First-principles data

| compound | space group | theory | result |
|---|---|---|---|
| Sn<sub>2</sub>Ni<sub>3</sub>Gd | P6/mmm | PBE | unit cell volume 323.5 Å³; number of formula units Z 3 |
| SrBaLi<sub>2</sub>Sb<sub>2</sub> | P-4m2 | r2SCAN | volume of the unit cell 217.7 Å³; number of formula units Z 1 |
| ordered Hg<sub>0.25</sub>Zn<sub>0.75</sub>Se<sub>0.5</sub>Te<sub>0.5</sub> | P3m1 | LDA | cell volume 208.5 Å³; number of atoms in the cell 8 |
| HfZr2Nb2N5 | Immm | PBEsol | cell volume (20 atoms) 223.4 Å³; volume per atom 11.17 Å³ |
| Cu4Ga3 | R-3 | r2SCAN | volume of the conventional unit cell (hexagonal axes, Z = 6) 546.8 Å³ |
| NiCs<sub>2</sub>F<sub>4</sub> | I4/mmm | r2SCAN | unit-cell volume 257.4 Å³; number of atoms in the cell 14 |
| Zn2Hg4Se5Te | P3m1 | PET-MAD-S 1.6 (machine-learned potential) | cell volume (Z = 1) 338.9 Å³ |
| MgTi3N | Pm-3m | LDA | cell volume 70.01 Å³; number of atoms in the cell 5 |
| RbPd(SO4)2 | P-1 | r2SCAN | unit cell volume (Z = 1) 176.0 Å³ |
| lithium chromium oxide | C2/m | PBEsol | unit cell volume (8 atoms) 67.78 Å³ |
| MoNaSeS | P-1 | r2SCAN | cell volume V (16 atoms) 299.2 Å³; volume per atom 18.70 Å³ |
| NbBaNO<sub>2</sub> | P4mm | SCAN+rVV10 | volume of the conventional unit cell 71.98 Å³; number of atoms in the cell 5 |
| bismuth orthoborate | P2<sub>1</sub>/c | PBE0 | unit cell volume 265.6 Å³; number of formula units Z 4 |
| LiSi<sub>2</sub>As<sub>3</sub> | Imm2 | PBEsol | cell volume (Z = 2) 255.9 Å³; volume per atom 21.32 Å³ |
| InBNP | R3m | PBE+D3(BJ) | cell volume (hexagonal axes, Z = 3) 165.5 Å³ |
| OsRu<sub>3</sub>Si<sub>4</sub> | R-3m | r2SCAN | unit cell volume (hexagonal axes) 298.8 Å³; number of formula units Z 3 |
| AlIn<sub>3</sub>As<sub>4</sub> | R3m | MACE-MPA-0 (machine-learned potential) | volume of the unit cell (hexagonal axes) 671.7 Å³; number of formula units Z 3; volume per atom 27.99 Å³ |
| sodium peroxide | P-62m | r2SCAN | unit cell volume (Z = 3) 145.6 Å³ |
| ordered InGa<sub>2</sub>As<sub>0.5</sub>P<sub>1.5</sub>Bi | C2 | HSE06 | unit cell volume (24 atoms) 624.7 Å³ |
| AuTbGe | P6<sub>3</sub>mc | PBE | conventional cell volume (6 atoms) 128.2 Å³ |
| AuPdSb<sub>4</sub> | P2<sub>1</sub>/c | r2SCAN | unit cell volume 290.8 Å³; number of formula units Z 2 |
| VMnMg<sub>2</sub>O<sub>4</sub> | P2/m | r2SCAN | cell volume V (Z = 1) 78.16 Å³; volume per atom 9.770 Å³ |
| PdAuSn6 | R-3 | r2SCAN | unit cell volume (hexagonal axes, Z = 3) 596.9 Å³ |
| Ti<sub>3</sub>As<sub>2</sub>S<sub>6</sub> | R-3m | r2SCAN | cell volume V (hexagonal axes, Z = 3) 703.9 Å³ |
| Ti10O19 | C2/m | r2SCAN | unit-cell volume 651.9 Å³; number of formula units Z 2 |
| titanium tetrafluoride | P2<sub>1</sub>2<sub>1</sub>2<sub>1</sub> | r2SCAN+U+rVV10 | cell volume (20 atoms) 241.6 Å³ |
| C<sub>4</sub>H<sub>12</sub>I<sub>6</sub>O<sub>4</sub>Ta<sub>2</sub> | P-1 | HSE06+D3 | unit-cell volume 506.5 Å³; number of formula units Z 1 |
| Al<sub>6</sub>ScBP<sub>8</sub> | P3m1 | PBEsol | unit cell volume (16 atoms) 318.7 Å³ |
| AgIr<sub>3</sub>La<sub>6</sub> | Cm | r2SCAN | conventional cell volume (Z = 2) 579.4 Å³ |
| rock-salt NaCl | Fm-3m | HSEsol | unit cell volume 174.2 Å³; number of formula units Z 4 |
| Mg<sub>2</sub>BaO<sub>3</sub> | Immm | PBEsol | unit cell volume (Z = 2) 157.6 Å³; volume per atom 13.13 Å³ |
| AuNi<sub>4</sub> | C2/m | EAM (force field) | conventional cell volume 123.9 Å³; number of formula units Z 2 |